DFT results

| Crystal | Symmetry | Method | Result |
|---|---|---|---|
| Gd2Pt5Si2 | P4/mmm | optB86b-vdW+U | volume of the unit cell (Z = 1) 157.0 Å³; volume per atom 17.44 Å³ |
| C15 HfNi₂ | - | r2SCAN | cell volume V 323.5 Å³; number of atoms in the cell 24; volume per atom 13.48 Å³ |